* hexagonal YFe6Si6 (P6/mmm, #191): r²SCAN DOS within ~0.4 eV of EF 0.466 states/eV per atom, spin polarisation near the Fermi level -16.81 %, highest spin magnetic moment among all atomic sites 2.239 μ_B
* tetragonal Mg8La (I4/mmm, #139), (110) slab, 13.6 Å thick film: SevenNet-0 (machine-learned potential) γ_surf 0.56 J m-2